Calculated properties

YScAs2 (R-3m) / PET-OMAD-S (machine-learned potential) / S_298.15: 127.88 J/(mol K)
Y2NiOs3 (#166) / r²SCAN / distance to the convex hull: 0.0 meV/atom / cohesive energy of the solid: 6.57 eV per atom / electronic density of states at the Fermi level N(EF): 0.51 per eV per atom / bare Sommerfeld coefficient: 7.14 mJ/(mol K²) / crystal density: 12.96 g/cc / spin-orbit-corrected formation energy per atom: -0.374 eV per atom
YFeB4 (Pbam) / r²SCAN / distance to the convex hull: 0.0 meV/atom / cohesive energy of the solid: 6.18 eV per atom / electronic density of states at the Fermi level N(EF): 0.20 per eV per atom / bare Sommerfeld coefficient: 2.82 mJ/(mol K²) / crystal density: 5.43 g/cc
Zr2Fe5AlB2 (Pbam) / r²SCAN / distance to the convex hull: 180 meV/atom / cohesive energy of the solid: 5.34 eV per atom / electronic density of states at the Fermi level N(EF): 0.50 per eV per atom / bare Sommerfeld coefficient: 11.8 mJ/(mol K²) / crystal density: 7.02 g/cc
MoNi9Si2 (#123) / r²SCAN / distance to the convex hull: 50 meV/atom / cohesive energy of the solid: 5.00 eV per atom / electronic density of states at the Fermi level N(EF): 0.70 per eV per atom / bare Sommerfeld coefficient: 19.9 mJ/(mol K²) / crystal density: 8.70 g/cc
YCl4 (#12) / r²SCAN+rVV10 / S_vib(50 K): 43.0 J/(mol K) / S_vib(100 K): 90.0 J/(mol K) / S_vib(200 K): 157.5 J/(mol K) / S_vib(298 K): 202.5 J/(mol K) / S_vib(600 K): 286.5 J/(mol K) / S_vib(1000 K): 349.5 J/(mol K)
HgBeSe2 (#122) / r²SCAN / volume V at room temperature: 22.61 Å^3/atom / crystal density (300 K): 6.75 g/cc / static-lattice bulk modulus: 63 GPa / B(0 K): 62 GPa / B(300 K): 61 GPa / Cp(300 K): 90.4 J/(mol K)
TiCoCuAl (#216) / PBEsol+DMFT / electronic specific-heat coefficient γ: 11.152 mJ/(mol K²)
Ni2PdPt5 (#1) / r²SCAN / distance to the convex hull: 89 meV/atom / cohesive energy of the solid: 5.25 eV per atom / electronic density of states at the Fermi level N(EF): 1.01 per eV per atom / bare Sommerfeld coefficient: 19.12 mJ/(mol K²) / crystal density: 17.25 g/cc / spin-orbit-corrected formation energy per atom: -0.016 eV per atom
RuRh2Co (P4/mmm), (110) surface, 5.6 Å film / PBEsol+DMFT / electronic specific-heat coefficient γ: 38.428 mJ/(mol K²)
PtNi (R-3m), on the lattice of CuNi / PBEsol+DMFT / electronic specific-heat coefficient γ: 12.864 mJ/(mol K²); vs experimental value: unstrained Pt0.5Ni0.5 (alloy, disordered fcc, Fm-3m): Sommerfeld coefficient = 12.81 mJ/(mol K²) (polycrystal, disordered, low-temperature specific heat)
ZnIrF6 (R-3) / r²SCAN / molar heat capacity at constant volume at 50 K: 34.4 J/(mol K) / molar heat capacity at constant volume at 100 K: 84.8 J/(mol K) / molar heat capacity at constant volume at 200 K: 142.4 J/(mol K) / molar heat capacity at constant volume at 298 K: 167.2 J/(mol K) / molar heat capacity at constant volume at 600 K: 190.4 J/(mol K) / molar heat capacity at constant volume at 1000 K: 196.0 J/(mol K)
Y4MnZn (#2) / r²SCAN / distance to the convex hull: 87 meV/atom / cohesive energy of the solid: 3.60 eV per atom / electronic density of states at the Fermi level N(EF): 0.79 per eV per atom / bare Sommerfeld coefficient: 11.16 mJ/(mol K²) / crystal density: 4.93 g/cc
Pt3Ni, (100) film, ≈8 Å thick, Ni → V substitution at the outermost Ni sites / PBEsol+DMFT / electronic specific-heat coefficient γ: 15.480 mJ/(mol K²)
Ag2SiP2 (#122) / r²SCAN / S_vib(50 K): 29.5 J/(mol K) / S_vib(100 K): 66.5 J/(mol K) / S_vib(200 K): 124.0 J/(mol K) / S_vib(298 K): 165.5 J/(mol K) / S_vib(600 K): 247.0 J/(mol K) / S_vib(1000 K): 309.5 J/(mol K)
Sr2ZnGa5 (#63) / r²SCAN / distance to the convex hull: 71 meV/atom / cohesive energy of the solid: 2.84 eV per atom / electronic density of states at the Fermi level N(EF): 0.29 per eV per atom / bare Sommerfeld coefficient: 5.36 mJ/(mol K²) / crystal density: 5.39 g/cc